First-principles data

| crystal | symmetry | system | theory | remark | result | experimental value |
|---|---|---|---|---|---|---|
| scandium oxysulfide | P6_3/mmc | Zr replacing Sc | HSE06 hybrid DFT | - | transition level above valence band (+1/0) 3.05 eV; transition level below conduction band (+1/0) 0.13 eV | - |
| AgOsOCl4 | P-1 | - | HSE06 hybrid DFT | - | sizes of the largest moments within atomic spheres (Os) 0.23 μB; sizes of the largest moments within atomic spheres (Ag) 0.10 μB | - |
| scheelite strontium tungstate | - | - | r2SCAN meta-GGA | - | electronic permittivity 3.34; ionic permittivity 5.32; refractive index 1.83; birefringence 0.009; reflectance below the gap 0.086; electronic polarisability 9.21 Å³ per formula unit | refractive index = 1.8765 (scheelite, single crystal, at 808 nm, in the basal plane, minimum deviation prism) |
| NiVO3 | P-1 | at 300 K | r2SCAN+U | - | lattice thermal conductivity 12 W/(m K); isotopically pure lattice thermal conductivity 12 W/(m K); lattice thermal conductivity in 100 nm grains 7.5 W/(m K); lattice thermal diffusivity 3.9 mm²/s; isochoric heat capacity 3.16 MJ/(m³ K); heat capacity weighted anharmonic linewidth percent of frequency 1.8 | - |
| Mg12RhIn3 | P4/mmm | - | r2SCAN meta-GGA | - | plasma frequency 6.04 eV; rms Fermi velocity 8.60 ×10⁵ m/s; resistivity times mean free path 12.2 ×10⁻¹⁶ Ω m²; lowest plasma frequency 5.49 eV; highest plasma frequency 6.29 eV; resistivity times mean free path along best axis 11.3 ×10⁻¹⁶ Ω m² | - |
| CeCo12B6 | R-3m | - | r2SCAN meta-GGA | - | bulk modulus 221 GPa | - |
| Y2IrPd | P4/mmm | - | r2SCAN meta-GGA | elastically unstable | elastic constant (C11) 117 GPa; elastic constant (C12) 128 GPa; elastic constant (C13) 93.3 GPa; elastic constant (C33) 157 GPa; elastic constant (C44) 41.2 GPa; elastic constant (C66) 36.0 GPa | - |
| orthorhombic dicobalt silicide(1 1 0) surface | - | t_film = 4.4 Å | PBEsol+DMFT | - | largest lasting moment of a d shell in the paramagnet 0.676 μB; largest instantaneous moment of a d shell 1.513 μB; mass enhancement of the quasiparticles 2.105 | - |
| C10H10AgClN4O4S | P2_12_12 | - | r2SCAN+rVV10 | - | energy above hull 517 meV/atom; cohesive energy 4.50 eV/atom; density 2.16 g/cm³ | - |
| U2PH2Se | P-3m1 | - | r2SCAN meta-GGA | - | calculated band gap with spin-orbit coupling 0.00 eV | - |
| B20 RuGe | P213 | +2.25% biaxial strain in the (111) plane | r2SCAN meta-GGA | - | lowest optical phonon at the zone centre (negative if imaginary) 116.5 cm⁻¹; mean lattice thermal conductivity at 300 K 7.459 W/(m K); lattice thermal conductivity across the c axis at 300 K 7.321 W/(m K); lattice thermal conductivity along the c axis at 300 K 7.735 W/(m K); mean lattice thermal conductivity at 300 K with a single isotope of each element 7.684 W/(m K) | - |
| Sr3SeTe2 | Immm | - | DFT (PBEsol) | - | formation energy -1.84 eV/atom | - |